First-principles data

With DFT-HSE06, we obtain for In4SnSe8 [R3m] (+1.5% uniaxial strain along [1-100]) a computed band gap of 0.36 eV.

With r²SCAN+rVV10, we obtain for CdCuRbSe2 [#67] an E_f of -0.78 eV per atom.

With DFT-PBEsol, we obtain for Al3IrLa [#107] a compression modulus of 98 GPa.

With DFT-r2SCAN, we obtain for CaLaY4 [#12] (remark: metallic, and in good metals electrons carry most of the heat) a B/G of 1.51, a longitudinal elastic wave velocity (vl) of 3.83 km/s, a transverse acoustic velocity of 2.27 km/s, an average sound velocity of 2.51 km/s, a characteristic Debye temperature Θ of 228 K and a glass limit of κ_lat of 0.43 W m⁻¹ K⁻¹.

Calculations on Nb12O12V [#229] with DFT-r2SCAN yield a density of 7.41 g cm⁻³, an energy above the lowest-energy combination of other phases of 71 meV atom⁻¹, a cohesive energy (E_coh) of 6.70 eV per atom and an electronic density of states at the Fermi level N(EF) of 0.26 per eV per atom.

Calculations on HfGeF8 [Pmma] with r²SCAN+rVV10 yield a net magnetization of 0.00 μB per atom.

Calculations on CoF6NaRb2 [#71] with r²SCAN+U yield a Rb 4p electron count per atom (filled states) of 6.0, an occupied Rb 4p band center relative to the valence band maximum of -7.26 eV, a Co 3d electron count per atom (filled states) of 6.6, an occupied Co 3d band center relative to the valence band maximum of -4.22 eV, a F 2p electron count per atom (filled states) of 5.7 and an occupied F 2p band center relative to the valence band maximum of -1.80 eV.

With DFT-PBEsol, we obtain for CoNi3 [#129] a transverse elastic wave velocity in the polycrystal of 3.453 km/s and an elastic Debye temperature θD of 526.0 K.